Calculated properties

According to r²SCAN+U, Nd₂CoPtO₆ (P2₁/c, #14) has a C46 of -6.3 GPa.